DFT results

ordered Cd0.5Zn0.5SiAs2 (I-4, tetragonal) | r²SCAN | largest electro-optic tensor element rij 3.68 pm/V | maximum n³r 140 pm/V | maximum electro-optic figure of merit n³r/ε (ε along the field) 10.5 pm/V
InGaPaCl6 (P-31c) | r2SCAN+rVV10 | valence-band separation Ev1 − Ev2 within the VBM spin channel 0.00 eV | absolute energy difference between the majority- and minority-spin VBMs 1.44 eV
CdMg2S2Se (R3m), at 2 GPa | HSE | min. optical phonon freq. at Γ (imag. as negative) 44.51 1/cm
ZnTe (F-43m), Cl on Te's site next to N on Te's site | HSE (remark: the host may rearrange around Cl_Te–N_Te(-2)) | metastable (−2/−1) CTL above the VBM 1.68 eV | metastable (−2/−1) CTL below the CBM 0.56 eV
Zr2Ir (I4/mcm) | r²SCAN | ρλ along the worst axis 15.8 ×10⁻¹⁶ Ω m²
TiPt4Zn2Ga (P4/mmm, tetragonal) | r²SCAN | absolute value of the nuclear quadrupole coupling constant of gallium 6.61 MHz | max. NQR freq. (Ga) 3.31 MHz
Y4AgBiS8 (R3m, rhombohedral) | r2SCAN+rVV10 | compression modulus 64 GPa
Sr2C3 (Fdd2, orthorhombic) | r²SCAN (remark: signs depend on the cell's orientation) | ionic contribution to the electro-optic coefficient r33 1.06 pm/V | ionic contribution to the electro-optic coefficient r42 -0.18 pm/V | ionic contribution to the electro-optic coefficient r23 0.03 pm/V | ionic contribution to the electro-optic coefficient r13 1.30 pm/V | ionic contribution to the electro-optic coefficient r51 0.31 pm/V
In3GaSbAs3 (Amm2), +3.6% biaxial strain in the (100) plane | r2SCAN+D3(BJ) | E(ε) − E(0) 24.81 meV per atom | half-trace of the in-plane stress tensor (compression negative) 3.813 GPa
CaLaSi4 (I-4m2) | r²SCAN | formation enthalpy -0.6 eV/atom
Li2SrHgF8 (P-1) | r²SCAN | energy above hull (E_hull) 63 meV per atom | cohesive energy 3.54 eV/atom | density 4.57 g/cm^3 | ΔHf (incl. SOC) -2.511 eV/atom
TiPt8 (I4/mmm, tetragonal) | r²SCAN | intraband plasma frequency 5.81 eV | square root of the mean-square Fermi velocity 4.52 ×10⁵ m/s | ρλ 7.74 ×10⁻¹⁶ Ω m² | min. plasma freq. 5.68 eV | ħω_p (max) 6.07 eV | best-axis ρλ 7.27 ×10⁻¹⁶ Ω m²
Cu2CdGeTe2S2 (C2) | r²SCAN | magnetic moment per atom 0.0 μB per atom
PbSn4Te5 (C2/m, monoclinic) | PET-OMat-S (machine-learned potential) | shear modulus (VRH average) 20.11 GPa | Hill Young's modulus EH 51.23 GPa | Poisson's ratio (Hill) 0.274 | polycrystalline longitudinal sound velocity 3.136 km s⁻¹ | transverse elastic wave velocity in the polycrystal 1.750 km s⁻¹ | elastic-constant Debye temperature TD 180.2 K
Ba2Co4O7Cl (P-1) | HSE | maximum magnitude of the atomic-sphere moment μ(Co) 2.67 Bohr magnetons | maximum magnitude of the atomic-sphere moment μ(O) 0.13 Bohr magnetons
BiSbS3, sheet | r2SCAN+rVV10 | E_vac − E_VBM 6.1 eV
Fr2NaLaBr6 (Fm-3m, cubic) | r2SCAN + SOC | bandgap (r2SCAN, SOC included) 4.42 eV
ScZrAu2 (Pm) | r²SCAN | ρλ along the worst axis 39.2 ×10⁻¹⁶ Ω m²
Na2Li2Ca4SbAsP2 (Pm) | GGA-PBEsol | static k value 11
Cs2MnCl5 (I4mm, tetragonal) | r2SCAN+U+rVV10 | mean atomic spin moment of manganese including its induced spin density 4 Bohr magnetons
Sc3N2 (P-3m1, trigonal) | r²SCAN (remark: metallic, and in good metals electrons carry most of the heat) | Wiedemann–Franz electronic thermal conductivity at 300 K 35 W/(m K) | Pugh ratio (K/G) 1.65 | vl 7.84 km s⁻¹ | speed of sound (transverse waves) 4.54 km s⁻¹ | average acoustic velocity 5.04 km s⁻¹ | Debye temp. 620 K | amorphous limit of the lattice thermal conductivity 1.6 W/(m K)
CaMnRuO6 (P312, trigonal) | r2SCAN+U | volume 12 A^3/atom
Mg7Se5Te2 (R3m, rhombohedral) | r²SCAN | effective mass of electrons 0.22 m_e
Hg2SeO2F2 (P2/c) | r2SCAN+rVV10 | effective mass of holes at an angle of 21° to [101] 0.87 m_e | effective mass of holes at an angle of 11° to [10−1] 3.5 m_e | mh* along b 5.9 m_e
SrMgF4 (Cmc2_1, orthorhombic) | r²SCAN | elastic constant C11 177 GPa | elastic constant C12 40.4 GPa | elastic constant C13 70.1 GPa | elastic constant C22 95.1 GPa | elastic constant C23 44.1 GPa | elastic constant C33 113 GPa
Na2BiSbSe4 (I-4m2) | r2SCAN+rVV10 | volume 25 A^3/atom
Ba3Cu4P4 (P-3m1, trigonal) | r²SCAN | average atomic basin volume of barium from Bader analysis 25.9 Å3 | average atomic basin volume of copper from Bader analysis 15.7 Å3 | average atomic basin volume of phosphorus from Bader analysis 25.1 Å3
CuCrHfS4 (P2) | r²SCAN | cohesive energy with SOC 4.76 eV/atom
C4H16N2O8S2Zn (C2/m, monoclinic) | r2SCAN+rVV10 | electric field gradient Vzz at Zn 0.79 ×10²¹ V/m² | Zn-site field-gradient asymmetry parameter 0.51 | absolute value of the nuclear quadrupole coupling constant of zinc 2.32 MHz | max. NQR freq. (Zn) 0.666 MHz
FeCoGe4 (I4/mcm) | r²SCAN | intensity reflection coefficient at 450 nm 55 % | intensity reflection coefficient at 550 nm 58 % | intensity reflection coefficient at 633 nm 61 % | intensity reflection coefficient at 650 nm 61 %
glaserite-type K3YV2O8 | r²SCAN | ∂Eg/∂p 8.8 meV/GPa | calculated volumetric deformation potential of the energy gap -0.42 eV | calculated volume deformation potential of the minimum direct band gap -0.41 eV | bulk modulus 48.3 GPa
NiCoS4 (P2_1/c, monoclinic) | r²SCAN | shear modulus of elasticity 70.1 GPa | Young modulus 171 GPa | Poisson's ratio ν 0.22 | density 4.63 g/cm^3 | bulk modulus 103 GPa | universal anisotropy 0.13